DFT results

Q: What does r2SCAN give for Hg2Zn3S4Se (R3m)?
A: The unit-cell volume (hexagonal axes) is 677.6 Å³, the number of formula units Z is 3 and the volume per atom is 22.59 Å³.

Q: What does revPBE+D3 give for ZrPt (Cmcm)?
A: The volume of the unit cell (Z = 4) is 147.5 Å³.

Q: What does r2SCAN give for Lu2O3 (lutetium oxide) (Pnma)?
A: The conventional cell volume is 262.4 Å³ and the number of atoms in the cell is 20.

Q: What does r2SCAN give for ZrPd5P (P4/mmm)?
A: The cell volume V (7 atoms) is 109.7 Å³.

Q: What does r²SCAN+rVV10 give for HfW3Cl10 (Pnnm)?
A: The unit cell volume (Z = 4) is 1892 Å³ and the volume per atom is 33.79 Å³.

Task: estimate the HISS result for zircon-type scandium vanadate (I4_1/amd).
Answer: cell volume V (24 atoms) 276.8 Å³ and volume per atom 11.53 Å³

Q: What does r2SCAN give for YCuTe2 (R-3m)?
A: The unit cell volume (hexagonal axes) is 320.8 Å³ and the number of atoms in the cell is 12.

Q: What does r2SCAN give for Zr3Pb2N2 (P-3m1)?
A: The volume of the unit cell (7 atoms) is 134.3 Å³.

Task: estimate the r²SCAN+U result for AgFeF5 (C2/c).
Answer: unit cell volume 395.1 Å³, number of atoms in the cell 28 and volume per atom 14.11 Å³

Q: What does EAM (force field) give for Zr8Pt2AgAu (I4/mmm)?
A: The unit cell volume is 513.5 Å³ and the number of atoms in the cell is 24.

Task: estimate the HSE06 result for Ba4AgAu2Bi (R-3m).
Answer: conventional cell volume (hexagonal axes) 866.5 Å³ and number of formula units Z 3

Task: estimate the SevenNet-l3i5 (machine-learned potential) result for In3GaP4 (P-43m).
Answer: conventional cell volume 199.6 Å³ and number of atoms in the cell 8